| crystal | space group | theory | electronic permittivity by r2SCAN |
|---|---|---|---|
| lanthanum tantalum niobium oxide La₂TaNbO₈ | Cm, #8 | r2SCAN meta-GGA | 4.86 |
| silver copper aluminum telluride AgCuAl₂Te₄ | I-4, #82 | r2SCAN meta-GGA | 8.16 |